Computed values

AgYTe₂ [P4̄2₁m, tetragonal] (temperature: 300) was studied in DFT-PBEsol, where its lattice thermal conductivity in its best direction at 300 K by the Boltzmann equation in PBEsol equals 1.25 W/(m K), its mean lattice thermal conductivity with one isotope of each element at 300 K by the Boltzmann equation in PBEsol equals 1.24 W/(m K), its share of the heat-carrying phonons' scattering that is by four-phonon collisions at 300 K by the Boltzmann equation in PBEsol equals 11.7 %, its free path beyond which half of the heat is carried at 300 K by the Boltzmann equation in PBEsol equals 19.2 nm, its lattice thermal conductivity along a at 300 K by the Boltzmann equation in PBEsol equals 1.23 W/(m K) and its lattice thermal conductivity along b at 300 K by the Boltzmann equation in PBEsol equals 1.23 W/(m K). Within DFT-r2SCAN, AlCoCrB₂ [Amm2, orthorhombic] is found to have an elastic constant (C11) of 375 GPa, an elastic constant (C12) of 98.1 GPa, an elastic constant (C13) of 114 GPa, an elastic constant (C22) of 421 GPa, an elastic constant (C23) of 115 GPa and an elastic constant (C33) of 329 GPa. Within rev-vdW-DF2, W₃Se₄Te₂ [Cm, monoclinic] (4.5 GPa) is found to have a density of states within about 0.2 eV of the Fermi level of 0.439 states/eV per atom. Within r2SCAN+rVV10 shifted to the HSE06 gap, RbCs₂Sb₂Cl₉ [P3̄m1, trigonal] is found to have a refractive index at 589 nm (across c) of 2.13 and a refractive index at 589 nm (along c) of 2.12. an a-SiO₂/largely crystalline HfO₂ stack with a dipole layer of 75% Te/25% Sr oxide was studied in DFT-r2SCAN (remark: a learned potential made the glass), where its threshold shift equals -0.873 V, its added thickness equals 3.349 Å and its energy per cation from its crystalline oxide equals -0.597 eV. CoCa₄O₆ [R3̄c, rhombohedral] was studied in r2SCAN+U, where its elastic constant (C11) equals 205 GPa, its elastic constant (C12) equals 84.6 GPa, its elastic constant (C13) equals 67.9 GPa, its elastic constant (C33) equals 272 GPa, its elastic constant (C44) equals 69.4 GPa and its elastic constant (C14) equals 4.6 GPa. Within r2SCAN+rVV10 with HSE06 band edges, a Re-for-Ge substitution (ReGe) in α-GeTe [R3m, rhombohedral] is found to have a zero phonon line (electron capture at charge +1) of 0.44 eV, a relaxation energy (electron capture at charge +1) of 0.08 eV, an emission peak if radiative (electron capture at charge +1) of 0.36 eV and an emission width at 300 K (electron capture at charge +1) of 0.15 eV. Within DFT-r2SCAN, Ru₂Ta [P6₄22, hexagonal] (6 GPa) is found to have a volume of 15 Å³/atom. Within r2SCAN+rVV10, Ba2SeS6 [P-1] is found to have an elastic constant (C24) of 1.1 GPa, an elastic constant (C25) of -0.9 GPa, an elastic constant (C26) of -0.1 GPa, an elastic constant (C34) of 1.3 GPa, an elastic constant (C35) of 0.1 GPa and an elastic constant (C36) of 1.1 GPa. AlRu₄Mn₃ [Pmmm, orthorhombic] was studied in DFT-r2SCAN, where its reflectance (450 nm) equals 58 %, its reflectance (550 nm) equals 56 %, its reflectance (633 nm) equals 56 % and its reflectance (650 nm) equals 56 %. Within DFT-PBEsol, GaLaF₆ [Fm3̄m, cubic] is found to have a static permittivity of 7. Within DFT-HSE06, In₄CuBiSe₈ [R3m, rhombohedral] is found to have a calculated band gap of 0.1 eV. WHfV₂S₈ [Pmm2, orthorhombic] was studied in HISS, where its net moment equals 0.2 μB/atom. HfSeS [P2₁/m, monoclinic] (calculated at 600 K) was studied in r2SCAN+rVV10, where its cubic forces at classical thermal displacements percent of harmonic equals 24, its four phonon percent of heat carrying phonons scattering equals 13 and its tunnelling percent of conductivity equals 3. Within r2SCAN+rVV10, VAg₃S₄ [P4̄3m, cubic] is found to have a field gradient Vzz (Ag) of -4.86 ×10²¹ V/m², a field gradient's asymmetry (Ag) of 0.00, a field gradient Vzz (V) of 0.00 ×10²¹ V/m², a field gradient Vzz (S) of -0.58 ×10²¹ V/m², a field gradient's asymmetry (S) of 0.00 and a quadrupole coupling size (S) of 0.980 MHz. Within DFT-r2SCAN, HfZrMoPt [F-43m] is found to have a states at Fermi level with spin-orbit coupling of 0.37 per eV per atom. Within DFT-r2SCAN, WTa₂Ti [Fm3̄m, cubic] (remark: the magnetic order is undecided) is found to have a largest atomic moment of 0.68 μB, a magnetisation of 0.00 T, a size of the spin polarisation at Fermi level of 0.00 % and a lead of parallel spins over the best other order of -1.4 meV per magnetic atom. RhNi₃La₂As₄ [P4̄m2, tetragonal] was studied in DFT-r2SCAN (remark: metallic, and in good metals electrons carry most of the heat), where its bulk over shear modulus equals 2.22, its longitudinal sound speed equals 4.95 km/s, its transverse sound speed equals 2.62 km/s, its mean sound speed equals 2.93 km/s, its Debye temperature equals 337 K and its minimum lattice thermal conductivity equals 0.84 W/(m K). A F-for-O substitution (FO) in ScBiO₃ [C2/c, monoclinic] (8f site at (0.15, 0.03, 0.83), most favorable growth conditions for the defect) was studied in r2SCAN with HSE06 band edges, where its formation energy with Fermi level at valence band top (charge +1) equals -2.22 eV, its formation energy with Fermi level at valence band top (charge 0) equals 1.27 eV and its formation energy with Fermi level at valence band top (charge -1) equals 4.84 eV. P-6m2 MoP(10-11) on I-42d AgGaTe2(110) was studied in r2SCAN+rVV10, where its shortest distance across equals 2.52 Å and its interface dipole equals -0.52 eV. Within DFT-HSE06, FeMg₃₀CaO₃₂ [P4/mmm, tetragonal] is found to have a calculated band gap of 3.8 eV. Within r2SCAN with spin–orbit coupling, AlCsSi₃O₈ [P1̄, triclinic] is found to have a valence spin splitting of 0.00 meV, a valence spin splitting coefficient α of 0.00 eV Å, a conduction spin splitting of 0.00 meV and a conduction spin splitting coefficient α of 0.00 eV Å. MnZnO₃ [C2/m, monoclinic] was studied in r2SCAN+U, where its electrons per atom (filled shells, Zn 3d) equals 9.9, its band centre from the valence band top (filled shells, Zn 3d) equals -4.66 eV, its electrons per atom (filled shells, Mn 3d) equals 4.8, its band centre from the valence band top (filled shells, Mn 3d) equals -3.88 eV, its electrons per atom (filled shells, O 2p) equals 5.1 and its band centre from the valence band top (filled shells, O 2p) equals -2.98 eV. C20H28Na2O26Zn [C2/m] was studied in r2SCAN+rVV10, where its hole mass (along a) equals 1.5 m_e. Within r2SCAN+rVV10, C₁₄H₁₀CuN₆O₄ [Cc, monoclinic] is found to have an effective density of valence states at 300 K of 1.2e+20 per cm³, a distance to the next valence band of its spin of 0.44 eV and a distance to the valence top of the other spin of 0.48 eV. Within r2SCAN with HSE06 band edges, Mg on Y's site in Ba3Y2O6 [I4/mmm] is found to have a transition level above valence band (0/-1) of 0.91 eV and a transition level below conduction band (0/-1) of 3.08 eV. Within DFT-r2SCAN, B₈O [Cm, monoclinic] (calculated at 300 K) is found to have a lattice thermal conductivity (a) of 130 W/(m K), a lattice thermal conductivity (b) of 110 W/(m K) and a lattice thermal conductivity (c) of 97 W/(m K). SnNH₃BrCl [Cm, monoclinic] was studied in DFT-HSE06, where its calculated band gap equals 3.5 eV. Within r2SCAN+rVV10, hexagonal Mo₂GaC(0001) on a tetragonal Si₃Ge(112) [diamond structure (110)] substrate (remark: this method failed a lab check: work of separation) is found to have a work of separation of 4.22 J/m². Ho2Cu2O5 [Pna21] was studied in DFT-r2SCAN, where its mean electron mass equals 9.60 m_e. Within DFT-r2SCAN, SrPdP [P-6m2] is found to have a lattice constant a of 4.134 Å and a lattice constant c of 4.468 Å. Y vacancy in half-Heusler YPdSb [F-43m] was studied in r2SCAN with HSE06 band edges, where its transition level above valence band (0/-1) equals 0.01 eV, its transition level below conduction band (0/-1) equals 0.42 eV, its transition level above valence band (-1/-2) equals 0.06 eV, its transition level below conduction band (-1/-2) equals 0.38 eV, its transition level above valence band (-2/-3) equals 0.13 eV and its transition level below conduction band (-2/-3) equals 0.30 eV.